{"compound": "Pu-Ni compound PuNi₄", "space_group": "C2/m, monoclinic", "method": "r²SCAN", "resistivity times mean free path along worst axis [×10⁻¹⁶ Ω m²]": 25.4, "spin polarisation of current [%]": -50}
{"compound": "titanium palladium antimonide (Ti₁₀PdSb₅)", "space_group": "I422, tetragonal", "method": "r²SCAN", "field gradient Vzz (Pd) [×10²¹ V/m²]": 4.74, "field gradient's asymmetry (Pd)": 0.00, "quadrupole coupling size (Pd) [MHz]": 75.6, "highest NQR line (Pd) [MHz]": 22.7}
{"compound": "LiCu2O3", "space_group": "Pmmn", "method": "r²SCAN", "permittivity at 633 nm (ε1)": 5.8, "permittivity at 633 nm (ε2)": 8.5}
{"compound": "KMnHP₃O₁₀", "space_group": "C2/c, monoclinic", "method": "r2SCAN+U", "energy above hull [meV/atom]": 0.0, "density [g/cm³]": 2.66}
{"compound": "amorphous Si66B19Ge15 oxide", "method": "r2SCAN+rVV10", "remark": "a learned potential made the glass; the cells have voids", "longitudinal speed of sound [km/s]": 4.75, "transverse speed of sound [km/s]": 2.77}
{"compound": "Cs₂ThIBr₅", "space_group": "Cm, monoclinic", "method": "HSE06+BSE", "remark": "doubtful", "binding energy of the lowest direct exciton [eV]": 1.505, "energy of the lowest bright exciton [eV]": 3.562, "refractive index at 589 nm with excitons": 2.006}
{"compound": "post-perovskite NaMgF₃", "method": "diffusion Monte Carlo on cohesion (with LDA's fixed nodes, against r2SCAN)", "correction by diffusion Monte Carlo to the cohesive energy [eV per atom]": -0.03}
{"compound": "rhombohedral S", "method": "revPBE", "remark": "it relaxed far from the starting structure", "lattice constant a [Å]": 12.929, "lattice constant c [Å]": 7.658, "measured": "a = 10.9, c = 4.27 Å (rhombohedral)"}
{"compound": "rubidium iron gallium oxide (Rb₃Fe₂GaO₆)", "space_group": "P2₁, monoclinic", "method": "r²SCAN", "shear modulus [GPa]": 22, "Young's modulus [GPa]": 60}
{"compound": "amorphous Al75Mg19La6 oxide", "method": "r2SCAN+rVV10", "remark": "a learned potential made the glass", "density [g/cm³]": 3.39}
{"compound": "Ba₂Y₂Ag₂S₂Te₃Se", "space_group": "Cm, monoclinic", "method": "HSE06", "remark": "doubtful: it includes the strain energy of another functional's geometry", "energy of mixing from BaYAgSSe2 and BaYAgSTe2 in the Cmcm structure [meV/atom]": 3.956}
{"compound": "cesium sodium aluminum bromide (Cs₂NaAlBr₆)", "space_group": "Fm3̄m, cubic", "method": "r2SCAN+D3(BJ)-ATM", "remark": "without LO-TO splitting", "highest zone-center phonon frequency [cm⁻¹]": 280}
{"compound": "Ag₂CuSiO₄", "space_group": "I4̄, tetragonal", "method": "r²SCAN", "net magnetic moment [μB per atom]": 0.12}
{"compound": "Lu₃B₅O₁₂", "space_group": "Pmna, orthorhombic", "system": "Luᵢ center, under the most favorable growth conditions for the defect", "method": "r2SCAN with HSE06 band edges", "formation energy with Fermi level at valence band top (charge -3) [eV]": 31.26}
{"compound": "TaNbCS2", "space_group": "P3m1", "method": "r2SCAN+rVV10", "mean Bader charge (Ta) [e]": 1.96, "mean Bader charge (Nb) [e]": 1.78, "mean Bader charge (C) [e]": -1.97, "mean Bader charge (S) [e]": -0.89}
{"compound": "calcium iron palladium arsenide (Ca₃Fe₂Pd₂As₄)", "space_group": "C2/m, monoclinic", "system": "double counting: fixed, bands: r2scan, kelvin: 600", "method": "r2SCAN+DMFT at 600 K with a fixed double counting, paramagnetic", "paramagnet's gap by DMFT [eV]": 0.0, "paramagnet's largest lasting local moment along one axis by DMFT [μB]": 2.16, "largest instantaneous local moment along one axis by DMFT [μB]": 2.55}
{"compound": "Pr-Pd-Cd compound PrPdCd", "space_group": "P6̄2m, hexagonal", "method": "r²SCAN", "resistivity at 300 K [μΩ cm]": 51.0}
{"compound": "F-43m GaAs(100) on Fm-3m SrO(100)", "method": "r2SCAN+rVV10 with HSE06 band edges", "valence offset (film less substrate) [eV]": 2.98, "conduction offset (film less substrate) [eV]": -0.488}
{"compound": "lithium manganese iron oxide (Li₃MnFeO₆)", "space_group": "C2, monoclinic", "method": "r2SCAN+U", "electron density of states mass [m_e]": 4.3, "effective density of conduction states at 300 K [per cm³]": 2.3e+20, "distance to the next conduction band of its spin [eV]": 0.01, "distance to the conduction bottom of the other spin [eV]": 0.46, "hole mass [m_e]": 3.5, "hole density of states mass [m_e]": 3.6}
{"compound": "barium titanium oxide (BaTiO₃)", "space_group": "C2/c, monoclinic", "method": "r²SCAN", "electron mass (at 2° from c) [m_e]": 3.2, "electron mass (along b) [m_e]": 39, "measured": "BaTiO3 (P4mm): electron mass 6.5 m_e"}
{"compound": "cubic TaN(100)/hexagonal BN(0001) contact", "method": "r2SCAN+rVV10 with HSE06 band edges", "remark": "this method failed a lab check: a barrier's change between two metals on one substrate", "electron barrier [eV]": 1.11, "hole barrier [eV]": 4.41}
{"compound": "Pb2SSe", "space_group": "I41/amd", "system": "(110) surface, 4.2 Å film", "method": "HSE06+BSE", "binding energy of the lowest direct exciton [eV]": 0.905, "energy of the lowest bright exciton [eV]": 1.776}
{"compound": "Ca3BiP", "space_group": "P21/m", "method": "r2SCAN shifted to the HSE06 gap with spin–orbit coupling", "refractive index at long wavelengths": 3.03, "electronic permittivity": 9.17, "refractive index at 589 nm": 3.52, "birefringence at long wavelengths": 0.079, "birefringence at 589 nm": 0.591, "onset of direct absorption at 1 per μm [eV]": 0.96}
{"compound": "TiAl3", "space_group": "C2/m", "system": "Zr substituting for Ti, 1 in 9", "method": "HSE06", "substitution energy [eV]": 0.23}